{"formula": "La2RuRh3Si4 (lanthanum ruthenium rhodium silicide)", "sg": "P-4m2, No. 115", "xc": "r2SCAN meta-GGA", "interband contribution to ε2 at 0.5 eV": 36, "interband contribution to ε2 at 0.75 eV": 30, "interband contribution to ε2 at 1 eV": 23, "interband contribution to ε2 at 1.25 eV": 19, "interband contribution to ε2 at 1.5 eV": 17, "interband contribution to ε2 at 2 eV": 13}
{"formula": "Sr2Au5Al3 intermetallic", "sg": "Ibam, No. 72", "xc": "r2SCAN meta-GGA", "interband contribution to ε2 at 3 eV": 5.6, "interband contribution to ε2 at 5 eV": 4.5}
{"formula": "La2Pd4InAl3", "sg": "P-4m2", "xc": "r2SCAN meta-GGA", "interband contribution to ε2 at 0.5 eV": 93, "interband contribution to ε2 at 0.75 eV": 58, "interband contribution to ε2 at 1 eV": 37, "interband contribution to ε2 at 1.25 eV": 26, "interband contribution to ε2 at 1.5 eV": 18, "interband contribution to ε2 at 2 eV": 11}
{"formula": "Sc2Ir2Ga3Al intermetallic", "sg": "Cm, No. 8", "xc": "r2SCAN meta-GGA", "interband contribution to ε2 at 3 eV": 14, "interband contribution to ε2 at 5 eV": 8.5}
{"formula": "Ta6RhPt5 intermetallic", "sg": "Immm, No. 71", "xc": "r2SCAN meta-GGA", "interband contribution to ε2 at 0.5 eV": 19, "interband contribution to ε2 at 0.75 eV": 16, "interband contribution to ε2 at 1 eV": 22, "interband contribution to ε2 at 1.25 eV": 26, "interband contribution to ε2 at 1.5 eV": 29, "interband contribution to ε2 at 2 eV": 32}
{"formula": "MgPdAs (magnesium palladium arsenide)", "sg": "F-43m, No. 216", "xc": "r2SCAN meta-GGA", "interband contribution to ε2 at 3 eV": 6.0, "interband contribution to ε2 at 5 eV": 8.7}
{"formula": "AgGa2 intermetallic", "sg": "P-3m1, No. 164", "xc": "r2SCAN meta-GGA", "interband contribution to ε2 at 3 eV": 12, "interband contribution to ε2 at 5 eV": 2.9}
{"formula": "Ba2Ir2Sn intermetallic", "sg": "C2/c, No. 15", "xc": "r2SCAN meta-GGA", "interband contribution to ε2 at 3 eV": 13, "interband contribution to ε2 at 5 eV": 6.2}